Simulation summary

1. Ba5SrPt3 (P2/m): r2SCAN D(EF) 0.33 per eV per atom
2. indium gallium zinc oxide (R3m), Zn-site Rh: HSE06 (remark: further charges may be stable) emission FWHM at 300 K for electron capture in charge state +2 0.71 eV
3. ScSe₂ (C2/m), Se-site I, site 4i at 0.19 0 0.72, in the growth that favours it most: r²SCAN with HSE06 band edges defect formation energy ΔHD,q (q = +1, EF = EV) 1.45 eV, defect formation energy ΔHD,q (q = 0, EF = EV) 2.33 eV
4. Cs2Ba3Cu2Sb2S10 (C2/m): r²SCAN+rVV10 elastic constant C46 -2.8 GPa